Simulation summary

| crystal | space group | theory | result |
|---|---|---|---|
| TaOsRh$_2$ | P4/mmm | MACE-MPA-0 (machine-learned potential) | volume of the conventional unit cell 59.84 Å³; number of atoms in the cell 4 |
| HfTe3 | P21/m | r²SCAN+rVV10 | unit cell volume (8 atoms) 232.9 Å³; volume per atom 29.11 Å³ |
| Fe3As | Pm-3m | HSE06 | conventional cell volume (4 atoms) 52.32 Å³; volume per atom 13.08 Å³ |
| Ni3S4 | Fd-3m | GGA-PBEsol | unit-cell volume 806.4 Å³; number of formula units Z 8 |